First-principles data

Compound  Symmetry  Method  Effective e33 along the optimum direction [C/m2]  Longitudinal d_max [pC/N]  Highest piezoelectric d constant for shear deformation [pC/N]  Absolute value of the hydrostatic piezoelectric charge coefficient [pC/N]  Largest longitudinal open-circuit electric field per unit uniaxial stress [mV m/N]  max. thickness-mode k² [%]
Mn2CoSr4O9  P1  r²SCAN+U and HSE06  0.30  2.7  6.0  0.1  16.5  0.3